We ran r²SCAN+rVV10 with HSE06 band edges on C replacing P in monoclinic SrPTe3 in P21/c (Δμ at the growth limit of lowest defect ΔHf) and found that its formation energy (charge +1, Fermi level at VBM) is 2.68 eV, its formation energy (charge 0, Fermi level at VBM) is 2.61 eV and its formation energy (charge -1, Fermi level at VBM) is 3.14 eV. When monoclinic AgOCN in P21/m is calculated with r²SCAN+rVV10, the electron effective mass along a direction 27° from [001] is 0.92 m_0, the effective electron mass at 27° to the a* axis is 2.1 m_0 and the electron effective mass along b is 3.2 m_0. We ran r²SCAN+SOC on tetragonal platinum antimonide Pt3Sb in I4/mmm (remark: The undoped crystal's own electrons and holes change the coefficient by 10 μV/K or more up to 10²¹ per cm³ at 300 K, up to 10²¹ at 600 K and up to 10²¹ at 900 K, and the second set's often at heavier doping and lower temperature too. Those values, of which some even have their sign reversed, hang on the overlap, and on giving electrons and holes the same relaxation time. HSE06 gives these bands no gap) and found that its ratio of a-axis electrical conductivity to relaxation time at 300 K without doping is 76 ×10¹⁸ per Ω m s, its ratio of a-axis electrical conductivity to relaxation time at 600 K without doping is 77 ×10¹⁸ per Ω m s, its ratio of a-axis electrical conductivity to relaxation time at 900 K without doping is 80 ×10¹⁸ per Ω m s, its intrinsic c-axis conductivity normalised by the relaxation time τ at 300 K is 18 ×10¹⁸ per Ω m s, its intrinsic c-axis conductivity normalised by the relaxation time τ at 600 K is 17 ×10¹⁸ per Ω m s and its intrinsic c-axis conductivity normalised by the relaxation time τ at 900 K is 16 ×10¹⁸ per Ω m s. We ran r²SCAN+rVV10 on orthorhombic zirconium tungsten oxide ZrWO5 in Pbcm and found that its ΔHf is -2.88 eV/atom.